Computed values

r2SCAN+U gives CuSrTeO5 (space group C2/c, monoclinic) a magnetic moment of 0.00 μB per formula unit.
DFT-r2SCAN predicts that RuTiSr2O6 (space group Fm-3m, cubic) has a magnetic moment of 2.0 μB per formula unit.
DFT-r2SCAN predicts that Ni3EuSm4C (space group Cmcm, orthorhombic) (remark: 4f moments left out; the magnetic order is undecided) has a magnetic moment of 7.66 μB per formula unit.
DFT-PBEsol predicts that Co4RhRu2 (space group Cm, monoclinic) (remark: another spin order may be lower) has a magnetic moment of 5.69 μB per formula unit.